Computed values

Q: What does PBEsol give for HfZr2SiO8 (Amm2)?
A: The cell volume V (24 atoms) is 254.2 Å³.